Calculated properties

According to HSE06+SOC, conduction electrons in AuNaSe2 (space group P21/c) has a thermopower at 900 K for a doping level of 1e+18 cm⁻³ of -748 μV/K, a thermopower at 900 K for a doping level of 1e+19 cm⁻³ of -550 μV/K, a thermopower at 900 K for a doping level of 1e+20 cm⁻³ of -352 μV/K and a thermopower at 900 K for a doping level of 1e+21 cm⁻³ of -155 μV/K.